Compound  Case  Theory  Remark  Result
Pm-3m TmIn3(100) on Fd-3m C(111), fit 3  -  r²SCAN+rVV10 with HSE06 band edges  this method failed a lab check: a barrier's change between two metals on one substrate; 4f levels left out  Φ<sub>Bn</sub> 4.23 eV; Φ<sub>Bp</sub> 1.08 eV
TiB(001) on a RbN<sub>3</sub>(001) substrate  -  r²SCAN+rVV10 with HSE06 band edges  this method failed a lab check: a barrier's change between two metals on one substrate  Φ<sub>Bn</sub> 2.30 eV; Φ<sub>Bp</sub> 3.26 eV
NiS(10-11) on a PdF<sub>4</sub>(100) substrate  -  r²SCAN+rVV10 with HSE06 band edges  this method failed a lab check: a barrier's change between two metals on one substrate  Φ<sub>Bn</sub> 0.987 eV; Φ<sub>Bp</sub> 1.97 eV
Nb<sub>3</sub>Se<sub>4</sub>(10-10) on a Li<sub>2</sub>Se(110) substrate  -  r²SCAN+rVV10 with HSE06 band edges  this method failed a lab check: a barrier's change between two metals on one substrate  Φ<sub>Bn</sub> 1.47 eV; Φ<sub>Bp</sub> 2.21 eV
PtTe<sub>2</sub>(0001) on a WSe<sub>2</sub>(0001) substrate  -  r²SCAN+rVV10 with HSE06 band edges  this method failed a lab check: a barrier's change between two metals on one substrate  Φ<sub>Bn</sub> 0.741 eV; Φ<sub>Bp</sub> 0.675 eV
HfRh3 on c-BN(001)  -  r²SCAN with HSE06 band edges  this method failed its lab check  Φ<sub>Bn</sub> 3.27 eV; Φ<sub>Bp</sub> 2.51 eV
film of NbN on ZnO(0001)  -  r²SCAN with HSE06 band edges  this method failed its lab check  Φ<sub>Bn</sub> 0.03 eV; Φ<sub>Bp</sub> 2.47 eV
I4/mcm Pt3Ge(101) on P42/mnm TiO2(101)  -  r²SCAN+rVV10 with HSE06 band edges  this method failed a lab check: a barrier's change between two metals on one substrate  Φ<sub>Bn</sub> 0.58 eV; Φ<sub>Bp</sub> 2.80 eV
Pd(001)/ZrSiO<sub>4</sub>(101)  -  r²SCAN+rVV10 with HSE06 band edges  -  Φ<sub>Bn</sub> 3.55 eV
Mo<sub>2</sub>N(001) on an orthorhombic SrZrO<sub>3</sub>(010) substrate  -  r²SCAN+rVV10 with HSE06 band edges  this method failed a lab check: a barrier's change between two metals on one substrate  Φ<sub>Bn</sub> 1.43 eV; Φ<sub>Bp</sub> 3.87 eV
P42/mnm Ti2N(110) on R-3m CuAlO2(01-12), fit 2  -  r²SCAN+rVV10 with HSE06 band edges  this method failed a lab check: a barrier's change between two metals on one substrate  Φ<sub>Bn</sub> 1.16 eV; Φ<sub>Bp</sub> 2.34 eV
R-3m PtCoO2(0001) on Fm-3m Rb2PbCl6(111)  -  r²SCAN+rVV10 with HSE06 band edges  this method failed a lab check: a barrier's change between two metals on one substrate  Φ<sub>Bn</sub> -0.16 eV; Φ<sub>Bp</sub> 2.44 eV
film of ScNiGa<sub>2</sub> on BAs(001)  -  r²SCAN with HSE06 band edges  this method failed its lab check  Φ<sub>Bn</sub> 1.01 eV; Φ<sub>Bp</sub> 0.75 eV
Er<sub>3</sub>Si<sub>5</sub>(11-21)/Si(001) interface with P substituted for Si  1.69×10¹⁴ per cm²  HSE06  a lone dopant may differ; an idealized interface; the same calculation in r2SCAN failed its lab check  n-type Schottky barrier height 0.73 eV; Φ<sub>Bp</sub> 0.42 eV
film of ReSi on Si(111)  -  r²SCAN with HSE06 band edges  -  Φ<sub>Bn</sub> 0.395 eV; Φ<sub>Bp</sub> 0.724 eV
monolayer SnS2 on Au(100)  -  r²SCAN+rVV10 with HSE06 band edges  this method failed a lab check: a barrier's change between two contacts, against spectra  Φ<sub>Bn</sub> 0.164 eV; Φ<sub>Bp</sub> 2.299 eV